Compound, Symmetry, Case, Functional, Remark, Result
AuBiO2, P2_1/m, at 600 K, r2SCAN+rVV10, -, "single-grain lattice thermal conductivity κl (a axis, 100 nm grain) 2.3 W m⁻¹ K⁻¹; intragrain lattice thermal conductivity along b for a grain size of 100 nm 2.3 W m⁻¹ K⁻¹; intragrain lattice thermal conductivity along c for a grain size of 100 nm 1.5 W m⁻¹ K⁻¹"
GaInSTe, R3m, "isolated sheet, 2 layers", rVV10, doubtful, VBM depth below vacuum 6.10 eV
V5B6, Cmmm, "(001) surface plane, terminated by V2B4 over V3B2", DFT (r2SCAN), -, electron work function 4.61 eV
MgMnSiO5, P-1, -, r2SCAN+U, -, main component Vzz of the EFG tensor at Mg 3.23 ×10²¹ V/m²; ηQ(Mg) 0.75; abs(CQ) for Mg 15.5 MHz; Mg NQR frequency ν_NQR (highest line) 4.28 MHz; main component Vzz of the EFG tensor at Si -1.63 ×10²¹ V/m²; ηQ(Si) 0.59
chalcopyrite CdSnP2, I-42d, Sn on Cd's site, DD-RSH-CAM, further charges may be stable, (2+/+) charge transition level above the VBM 1.18 eV; (2+/+) charge transition level below the CBM 0.05 eV
RhMoNbTi, P4mm, -, DFT (r2SCAN), -, ρλ along the worst axis 36.5 ×10⁻¹⁶ Ω m²
MgMnF6, R-3, -, r2SCAN+U, -, mean Mn spin magnetic moment including the spin polarization it induces 3 Bohr magnetons
uklonskovite (NaMg(SO4)F·2H2O), -, valence-band holes, r2SCAN with spin–orbit coupling, "The holes are so heavy that they may hop rather than move in bands, which the calculation assumes", thermoelectric power at 600 K and a carrier density of 1e+18 cm⁻³ 804 μV/K; thermoelectric power at 600 K and a carrier density of 1e+19 cm⁻³ 605 μV/K; thermoelectric power at 600 K and a carrier density of 1e+20 cm⁻³ 407 μV/K; thermoelectric power at 600 K and a carrier density of 1e+21 cm⁻³ 208 μV/K
Sr2CdWO6, P21/c, -, DFT (r2SCAN), -, energy above the ground-state hull 0.0 meV atom⁻¹; E_coh 5.60 eV/atom; mass density 6.90 g/cm³; energy of formation including the spin-orbit interaction -2.628 eV/atom
AlAu6Cu2, C2/m, -, DFT (r2SCAN), -, main component Vzz of the EFG tensor at Cu -0.69 ×10²¹ V/m²; ηQ(Cu) 0.37; abs(CQ) for Cu 3.69 MHz; Cu NQR frequency ν_NQR (highest line) 1.89 MHz; main component Vzz of the EFG tensor at Al 1.42 ×10²¹ V/m²; ηQ(Al) 0.70
CuRhO3, P-1, -, r2SCAN+U+rVV10, -, volume 10.4 A^3/atom
C5H12ClGaO, P2_1/c, -, r2SCAN+rVV10, -, energy above the ground-state hull 65 meV atom⁻¹; E_coh 4.09 eV/atom; mass density 1.57 g/cm³
Hg2ZnAu6Pt3, Cmm2, +1% biaxial strain in the (100) plane, hybrid DFT (HSE06), -, density of electronic states g(E) within roughly 0.4 eV on either side of the Fermi level 0.255 states/eV per atom; strain energy 1.093 meV atom⁻¹; mean in-plane stress σ∥ (positive = tensile) 0.899 GPa
Cu2SrO3, Cmmm, at 300 K, DFT (r2SCAN), -, median heat-carrier speed in the most thermally conductive direction 2.9 km s⁻¹; median relaxation time of heat-carrying phonons along the highest-κ direction 4.9 ps
a-InGaZnO4, -, "substitutional Fe impurity at the In site (Fe(In)), mean over sites", hybrid DFT (HSE06), this method failed its lab check; a learned potential made the glass, (+/0) charge transition level above the VBM 0.73 eV; (+/0) charge transition level below the CBM 1.96 eV
SrGeS2, Pm, -, DFT (r2SCAN), -, K0 48 GPa